DFT results

1. NZP-type Hf2KO12P3, at 300 K: r²SCAN phonon thermal conductivity along the a axis 1.3 W m⁻¹ K⁻¹, lattice thermal conductivity along the b axis 1.3 W m⁻¹ K⁻¹, phonon thermal conductivity parallel to c 1.1 W m⁻¹ K⁻¹
2. CN2Zn [R-3m], at 300 K: r²SCAN lattice thermal conductivity 5.0 W m⁻¹ K⁻¹, κ_lat without phonon-isotope scattering 5.1 W m⁻¹ K⁻¹, lattice thermal conductivity including grain-boundary scattering (100 nm grains) 3.9 W m⁻¹ K⁻¹, thermal diffusivity due to phonons 1.9 mm²/s, isochoric volumetric heat capacity 2.66 MJ/(m³ K), heat-capacity-weighted anharmonic phonon linewidth as a percentage of frequency 6.7
3. AlP3Si [Pnma], at 300 K: r²SCAN lattice thermal conductivity 11 W m⁻¹ K⁻¹, κ_lat without phonon-isotope scattering 11 W m⁻¹ K⁻¹, lattice thermal conductivity including grain-boundary scattering (100 nm grains) 6.6 W m⁻¹ K⁻¹, thermal diffusivity due to phonons 5.9 mm²/s, isochoric volumetric heat capacity 1.92 MJ/(m³ K), heat-capacity-weighted anharmonic phonon linewidth as a percentage of frequency 0.73
4. Cr3InMn2Se8 [R-3m], at 600 K: r²SCAN lattice thermal conductivity 3.2 W m⁻¹ K⁻¹, κ_lat without phonon-isotope scattering 3.2 W m⁻¹ K⁻¹, lattice thermal conductivity including grain-boundary scattering (100 nm grains) 2.0 W m⁻¹ K⁻¹, thermal diffusivity due to phonons 1.8 mm²/s, isochoric volumetric heat capacity 1.81 MJ/(m³ K), heat-capacity-weighted anharmonic phonon linewidth as a percentage of frequency 2.1
5. CrSi2 [Fddd], at 300 K: r²SCAN lattice thermal conductivity 27 W m⁻¹ K⁻¹, κ_lat without phonon-isotope scattering 29 W m⁻¹ K⁻¹, lattice thermal conductivity including grain-boundary scattering (100 nm grains) 19 W m⁻¹ K⁻¹, thermal diffusivity due to phonons 9.4 mm²/s, isochoric volumetric heat capacity 2.91 MJ/(m³ K), heat-capacity-weighted anharmonic phonon linewidth as a percentage of frequency 0.49 [expt.: CrSi2 (P6222): thermal conductivity 6.28 W/(m K)]
6. In2S2Se2Zn [P1], at 300 K: r2SCAN+rVV10 phonon thermal conductivity along the a axis 5.1 W m⁻¹ K⁻¹, lattice thermal conductivity along the b axis 5.9 W m⁻¹ K⁻¹, phonon thermal conductivity parallel to c 6.7 W m⁻¹ K⁻¹
7. Cd5HgO6 [C2/m], at 300 K: r²SCAN phonon thermal conductivity along the a axis 4.1 W m⁻¹ K⁻¹, lattice thermal conductivity along the b axis 3.9 W m⁻¹ K⁻¹, phonon thermal conductivity parallel to c 4.0 W m⁻¹ K⁻¹
8. CrSe4Te [P2/m], at 600 K: r2SCAN+rVV10 (remark: metallic, and in good metals electrons carry most of the heat; the lattice part leaves out scattering by electrons, so may be too high) phonon thermal conductivity along the a axis 0.76 W m⁻¹ K⁻¹, lattice thermal conductivity along the b axis 6.3 W m⁻¹ K⁻¹, phonon thermal conductivity parallel to c 4.9 W m⁻¹ K⁻¹
9. AsCa2I [R-3m], at 600 K: r2SCAN+rVV10 phonon thermal conductivity along the a axis 1.4 W m⁻¹ K⁻¹, lattice thermal conductivity along the b axis 1.4 W m⁻¹ K⁻¹, phonon thermal conductivity parallel to c 0.78 W m⁻¹ K⁻¹
10. ScNbNi2Sn2 [R3m], at 300 K: r²SCAN phonon thermal conductivity along the a axis 12 W m⁻¹ K⁻¹, lattice thermal conductivity along the b axis 12 W m⁻¹ K⁻¹, phonon thermal conductivity parallel to c 10 W m⁻¹ K⁻¹
11. PdPtS2 [Pmna], at 600 K: r²SCAN lattice thermal conductivity 17 W m⁻¹ K⁻¹, κ_lat without phonon-isotope scattering 18 W m⁻¹ K⁻¹, lattice thermal conductivity including grain-boundary scattering (100 nm grains) 9.9 W m⁻¹ K⁻¹, thermal diffusivity due to phonons 8.2 mm²/s, isochoric volumetric heat capacity 2.13 MJ/(m³ K), heat-capacity-weighted anharmonic phonon linewidth as a percentage of frequency 0.74
12. Ba2CaCu2O6Zn [P4/mmm], at 300 K: r²SCAN lattice thermal conductivity 3.5 W m⁻¹ K⁻¹, κ_lat without phonon-isotope scattering 3.5 W m⁻¹ K⁻¹, lattice thermal conductivity including grain-boundary scattering (100 nm grains) 2.8 W m⁻¹ K⁻¹, thermal diffusivity due to phonons 1.5 mm²/s, isochoric volumetric heat capacity 2.28 MJ/(m³ K), heat-capacity-weighted anharmonic phonon linewidth as a percentage of frequency 3.6
13. Ni9O10 [P-1], at 600 K: r2SCAN+U phonon thermal conductivity along the a axis 6.1 W m⁻¹ K⁻¹, lattice thermal conductivity along the b axis 6.3 W m⁻¹ K⁻¹, phonon thermal conductivity parallel to c 5.0 W m⁻¹ K⁻¹
14. Ac2GeCl2 [P-3m1], at 300 K: r2SCAN+rVV10 phonon thermal conductivity along the a axis 3.0 W m⁻¹ K⁻¹, lattice thermal conductivity along the b axis 3.0 W m⁻¹ K⁻¹, phonon thermal conductivity parallel to c 1.9 W m⁻¹ K⁻¹
15. B3Ba3InO9 [R-3], at 300 K: r²SCAN lattice thermal conductivity 2.5 W m⁻¹ K⁻¹, κ_lat without phonon-isotope scattering 2.6 W m⁻¹ K⁻¹, lattice thermal conductivity including grain-boundary scattering (100 nm grains) 1.8 W m⁻¹ K⁻¹, thermal diffusivity due to phonons 1.2 mm²/s, isochoric volumetric heat capacity 2.07 MJ/(m³ K), heat-capacity-weighted anharmonic phonon linewidth as a percentage of frequency 2.6
16. Mg2O6SnTi [R3], at 600 K: r²SCAN lattice thermal conductivity 4.9 W m⁻¹ K⁻¹, κ_lat without phonon-isotope scattering 4.9 W m⁻¹ K⁻¹, lattice thermal conductivity including grain-boundary scattering (100 nm grains) 3.7 W m⁻¹ K⁻¹, thermal diffusivity due to phonons 1.4 mm²/s, isochoric volumetric heat capacity 3.59 MJ/(m³ K), heat-capacity-weighted anharmonic phonon linewidth as a percentage of frequency 3.5